With r2SCAN, we obtain for Bi₈PdSi₇O₂₈ in P1, no. 1 a unit cell volume of 606.8 Å³, a number of formula units Z of 1 and a volume per atom of 13.79 Å³.
With LDA, we obtain for PdAg₂ in I4/mmm, no. 139 a unit cell volume of 91.91 Å³ and a number of atoms in the cell of 6.
With HISS+SOC, we obtain for SnHf₃CGe₃ in P3m1, no. 156 a unit cell volume of 197.3 Å³ and a number of atoms in the cell of 8.
With r²SCAN+rVV10, we obtain for Ge₃As₂Se₃ in R3m, no. 160 a unit cell volume (hexagonal axes, 24 atoms) of 553.4 Å³.
With PBEsol, we obtain for rock-salt CrN in Fm-3m (remark: not the ground state) a unit cell volume (8 atoms) of 66.24 Å³.
Calculations on CdCrO3 in P-1 with r²SCAN+U yield a unit cell volume of 114.0 Å³, a number of formula units Z of 2 and a volume per atom of 11.40 Å³.
With r²SCAN+rVV10, we obtain for ZrSnTe₄ in Imm2, no. 44 a unit cell volume of 365.3 Å³, a number of formula units Z of 2 and a volume per atom of 30.44 Å³.
Calculations on ZrPdZn in P6₃/mmc, no. 194 with r2SCAN yield a unit cell volume of 99.72 Å³ and a number of atoms in the cell of 6.
With PET-MAD-S 1.6 (machine-learned potential), we obtain for HfTi2Mg in P4/mmm a unit cell volume (4 atoms) of 77.98 Å³ and a volume per atom of 19.50 Å³.
With r2SCAN, we obtain for Au₂InSn₂Si₃ in R-3m, no. 166 a unit cell volume (hexagonal axes, 48 atoms) of 1111 Å³.
Calculations on RuPtRhAl in F-43m with PBEsol yield a unit cell volume (Z = 4) of 225.0 Å³.
Calculations on BaLa2In2Se7 in Pbam with vdW-DF2 yield a unit cell volume of 740.4 Å³ and a number of formula units Z of 2.
With LDA, we obtain for K2ClBr in R-3m a unit cell volume (hexagonal axes) of 362.9 Å³ and a number of atoms in the cell of 12.
With MACE-MPA-0 (machine-learned potential), we obtain for dimanganese arsenide in P4/nmm, no. 129 a unit cell volume of 83.65 Å³ and a number of atoms in the cell of 6.
Calculations on 18H-carborundum in P3m1, no. 156 with PBEsol yield a unit cell volume (Z = 18) of 374.0 Å³ and a volume per atom of 10.39 Å³.
With PBEsol, we obtain for HgCu3O2 in P2 a unit cell volume of 174.4 Å³, a number of atoms in the cell of 12 and a volume per atom of 14.54 Å³.
With GFN1-xTB (tight binding), we obtain for In5NP3As in Imm2 a unit cell volume (20 atoms) of 494.3 Å³.
With r²SCAN+rVV10, we obtain for Ba2In2Se5 in Pna21 a unit cell volume of 1150 Å³, a number of formula units Z of 4 and a volume per atom of 31.95 Å³.
With PBEsol, we obtain for Ba2TiSnO6 in Fm-3m a unit cell volume (Z = 4) of 529.3 Å³.
With r²SCAN+U, we obtain for MnCrSb2O8 in Cmmm a unit cell volume of 264.7 Å³ and a number of atoms in the cell of 24.
With PBEsol, we obtain for InGa2PBi2 in I-4m2 a unit cell volume (Z = 2) of 350.9 Å³ and a volume per atom of 29.24 Å³.
With r²SCAN+U, we obtain for Sr₄Co₃RuO₁₂ in Pnnm, no. 58 a unit cell volume (Z = 2) of 473.6 Å³.
Calculations on Al₂Rh in Pmmm, no. 47 with BEEF-vdW yield a unit cell volume (Z = 2) of 86.57 Å³.
Calculations on Cu₂Hg₃P₁₀ in R3m, no. 160 with r2SCAN yield a unit cell volume (hexagonal axes) of 874.8 Å³, a number of atoms in the cell of 45 and a volume per atom of 19.44 Å³.